First-principles data

HfAu₂CuZn₂ [C2/m, No. 12] / PBEsol / DOS near E_F (about ±0.4 eV) 0.472 states/eV per atom / highest Γ-point phonon frequency of the simulation cell 203.2 cm-1
Ni₂CoO₄ spinel [Fd3̄m, No. 227] / HSE06 / calculated energy gap for one spin direction 5.28 eV